NbCu (Pmmn) | r2SCAN | electron-phonon coupling strength λ: 0.576 | mean free path of electrons at 300 K: 4.978 nm
V2MoSi (Ama2) | r2SCAN (remark: doubtful) | electron-phonon coupling strength λ: 0.339 | mean free path of electrons at 300 K: 3.630 nm
NbZr3C2N2 (Cmmm), on the lattice of HfZr3C2N2 | PBEsol | electron-phonon coupling strength λ: 0.634 | mean free path of electrons at 300 K: 5.039 nm
Y<sub>2</sub>PtCuAl<sub>4</sub> (Amm2, no. 38), lattice parameters set to Sc<sub>2</sub>PtCuAl<sub>4</sub> values | PBEsol | electron-phonon coupling strength λ: 0.232 | mean free path of electrons at 300 K: 12.18 nm
TaTi2Mo3Al2 (C2) | r2SCAN (remark: doubtful) | electron-phonon coupling strength λ: 1.157 | mean free path of electrons at 300 K: 1.270 nm
ScPdSn (F-43m, no. 216) | r2SCAN | electron-phonon coupling strength λ: 0.474 | mean free path of electrons at 300 K: 4.529 nm